Q: What does r²SCAN give for SrS3O9 [P21, #4]?
A: The powder SHG coefficient is 1.37 pm/V, the largest second-harmonic generation d coefficient for all-parallel polarisations is 2.25 pm/V and the Miller coefficient is 0.415 pm/V.

Task: estimate the r²SCAN result for La4O4S3 [Amm2, #38].
Answer: powder SHG coefficient 5.05 pm/V, largest second-harmonic generation d coefficient for all-parallel polarisations 8.99 pm/V and Miller coefficient 0.061 pm/V

Task: estimate the r²SCAN result for Zn3BeS4 [R3m, #160].
Answer: powder SHG coefficient 6.03 pm/V, largest second-harmonic generation d coefficient for all-parallel polarisations 8.86 pm/V and Miller coefficient 0.076 pm/V

Task: estimate the r²SCAN result for Sr3WO6 [Cc, #9].
Answer: powder SHG coefficient 0.50 pm/V, largest second-harmonic generation d coefficient for all-parallel polarisations 0.93 pm/V and Miller coefficient 0.019 pm/V

Task: estimate the r²SCAN result for Cs2LiVO4 [Cmc21].
Answer: powder SHG coefficient 1.95 pm/V, largest second-harmonic generation d coefficient for all-parallel polarisations 3.06 pm/V and Miller coefficient 0.265 pm/V

Task: estimate the r²SCAN result for Bi2ZnPdO6 [R3, #146].
Answer: powder SHG coefficient 33.0 pm/V, largest second-harmonic generation d coefficient for all-parallel polarisations 43.9 pm/V and Miller coefficient 0.080 pm/V

Q: What does r²SCAN give for CdZnSeS [P3m1, #156]?
A: The powder SHG coefficient is 11.1 pm/V, the largest second-harmonic generation d coefficient for all-parallel polarisations is 20.4 pm/V and the Miller coefficient is 0.096 pm/V.

Task: estimate the r²SCAN result for Mg4Se3S [R3m].
Answer: powder SHG coefficient 2.36 pm/V, largest second-harmonic generation d coefficient for all-parallel polarisations 3.25 pm/V and Miller coefficient 0.076 pm/V

Q: What does r²SCAN give for AgMgVO4 [I-4, #82]?
A: The powder SHG coefficient is 6.04 pm/V, the largest second-harmonic generation d coefficient for all-parallel polarisations is 8.26 pm/V and the Miller coefficient is 0.428 pm/V.

Q: What does r²SCAN give for Mg2GaSbO6 [R3, #146]?
A: The powder SHG coefficient is 1.72 pm/V, the largest second-harmonic generation d coefficient for all-parallel polarisations is 2.96 pm/V and the Miller coefficient is 0.091 pm/V.

Q: What does r²SCAN give for Y3InO6 [Cmc21, #36]?
A: The powder SHG coefficient is 0.79 pm/V, the largest second-harmonic generation d coefficient for all-parallel polarisations is 1.34 pm/V and the Miller coefficient is 0.026 pm/V.

Q: What does r²SCAN give for CuCNH2S2 [P212121, #19]?
A: The powder SHG coefficient is 0.59 pm/V, the largest second-harmonic generation d coefficient for all-parallel polarisations is 0.80 pm/V and the Miller coefficient is 0.007 pm/V.